Within DFT-PBEsol, rhombohedral AuPAsCl [R3m] is found to have a volume of the conventional unit cell (hexagonal axes) of 258.8 Å³ and a number of atoms in the cell of 12.
Within r²SCAN+rVV10, Cu2SnTaTe5 [C2] is found to have a volume of the conventional unit cell of 1060 Å³ and a number of formula units Z of 4.
orthorhombic Li3Mn2In3O8 [C222] was studied in r²SCAN+U, where its volume of the conventional unit cell (32 atoms) equals 348.8 Å³.
NaLiWO4 [Cmcm] was studied in DFT-PBE, where its volume of the conventional unit cell (28 atoms) equals 397.9 Å³.
Within DFT-r2SCAN, cubic La3PbC [Pm-3m] is found to have a volume of the conventional unit cell of 143.8 Å³ and a number of formula units Z of 1.
Within HSE06+D3, monoclinic SrBi2O4 [C2/m] is found to have a volume of the conventional unit cell (28 atoms) of 481.0 Å³ and a volume per atom of 17.18 Å³.
orthorhombic ScPb2TaO6 [Pmm2] was studied in DFT-PBEsol, where its volume of the conventional unit cell (10 atoms) equals 135.7 Å³.
orthorhombic BaLaAu2Zn [Pmmn] was studied in DFT-r2SCAN, where its volume of the conventional unit cell equals 271.1 Å³ and its number of formula units Z equals 2.
monoclinic AlW2Mo3 [Pm] was studied in DFT-r2SCAN, where its volume of the conventional unit cell equals 93.71 Å³ and its number of atoms in the cell equals 6.
Within EAM (force field), orthorhombic Ti6MoCu [Pmmm] (remark: doubtful: it relaxed to a cell whose proportions differ from the given one's by over 8%) is found to have a volume of the conventional unit cell of 133.8 Å³, a number of atoms in the cell of 8 and a volume per atom of 16.72 Å³.
Within DFT-r2SCAN, rhombohedral Pb4SnSSe4 [R3m] is found to have a volume of the conventional unit cell (hexagonal axes, Z = 3) of 853.4 Å³ and a volume per atom of 28.45 Å³.
orthorhombic LiMn3O4 [Immm] was studied in r²SCAN+U, where its volume of the conventional unit cell equals 323.8 Å³ and its number of atoms in the cell equals 32.
Within DFT-r2SCAN, Cu2InAlSe2S2 [C2] is found to have a volume of the conventional unit cell of 341.4 Å³ and a number of formula units Z of 2.
Within DFT-r2SCAN, tetragonal CaAu2Al2 [P4/nmm] is found to have a volume of the conventional unit cell of 201.2 Å³ and a number of formula units Z of 2.
Within DFT-PBE, tetragonal Ti2Ru3Al3 [P-4m2] is found to have a volume of the conventional unit cell of 117.0 Å³, a number of atoms in the cell of 8 and a volume per atom of 14.63 Å³.
Within DFT-r2SCAN, hexagonal SrC6F [P-6m2] is found to have a volume of the conventional unit cell (8 atoms) of 86.16 Å³.
zeta-vanadium(V) oxide was studied in r²SCAN+D4, where its volume of the conventional unit cell equals 520.8 Å³ and its number of formula units Z equals 6.
cubic Cr2MnGe [Fm-3m] was studied in DFT-r2SCAN, where its volume of the conventional unit cell (16 atoms) equals 210.4 Å³.
Within DFT-r2SCAN, orthorhombic Ge2MoN4 [Imma] is found to have a volume of the conventional unit cell of 295.1 Å³, a number of formula units Z of 4 and a volume per atom of 10.54 Å³.
cubic Sm3GaN [Pm-3m] was studied in DFT-r2SCAN, where its volume of the conventional unit cell equals 115.8 Å³ and its number of formula units Z equals 1.
monoclinic P2SSe2 [C2/m] was studied in r²SCAN+D3(BJ), where its volume of the conventional unit cell (Z = 4) equals 440.3 Å³.
Within rSCAN, tetragonal Cd4SeSPo2 [I-4] is found to have a volume of the conventional unit cell of 517.6 Å³ and a number of atoms in the cell of 16.
Ba2ZrPbO6 [P4/mmm] was studied in DFT-PBEsol, where its volume of the conventional unit cell equals 150.8 Å³, its number of formula units Z equals 1 and its volume per atom equals 15.08 Å³.
anti-K2NiF4-type Ca4P2O was studied in DFT-PBEsol, where its volume of the conventional unit cell (14 atoms) equals 297.1 Å³.